HSE06 gives the calcium zinc phosphide CaZnP (C2/m) (remark: without LO-TO splitting) a top optical phonon of 285 cm⁻¹.
r²SCAN predicts that Hf4Ru2In5 (P2/m) has an energy of formation of -0.4 eV per atom.
r2SCAN+rVV10 shifted to the HSE06 gap gives F<sub>3</sub>GaH<sub>3</sub>N (Aem2) a refractive index at long wavelengths of 1.49, an electronic permittivity of 2.22, a refractive index at 589 nm of 1.50, a birefringence at long wavelengths of 0.004, a birefringence at 589 nm of 0.005 and a Abbe number of 92.
r²SCAN predicts that the Hf-Ru-Ir-Al compound HfRuIrAl (F-43m) has an energy of formation of -1.0 eV per atom.
HSE06 + spin-orbit coupling gives conduction electrons in calcium magnesium copper arsenide Ca<sub>3</sub>Mg<sub>2</sub>Cu<sub>2</sub>As<sub>4</sub> (P-3m1) a highest power factor over relaxation time (300 K) of 14 ×10¹⁰ W/(m K² s), a highest power factor over relaxation time (600 K) of 36 ×10¹⁰ W/(m K² s) and a highest power factor over relaxation time (900 K) of 69 ×10¹⁰ W/(m K² s).
r2SCAN+rVV10 predicts that TlCmTe<sub>2</sub> (R-3m) has an electrons per atom (filled shells, Tl 6s) of 1.9, a band centre from the valence band top (filled shells, Tl 6s) of -5.17 eV, an electrons per atom (filled shells, Tl 6p) of 1.0, an electrons per atom (filled shells, Cm 6d) of 1.9, an electrons per atom (filled shells, Cm 5f) of 7.1 and a band centre from the valence band top (filled shells, Cm 5f) of -3.89 eV.
r2SCAN+rVV10 with HSE06 band edges gives GaS on GaGeTe (remark: this method failed a lab check: barrier for holes) a hole barrier from the lower sheet into the upper of 1.52 eV.
r2SCAN+rVV10 predicts that AsBrTe (P3m1) has an electron mass (in the ab plane) of 0.21 m_e and an electron mass (along c) of 0.59 m_e.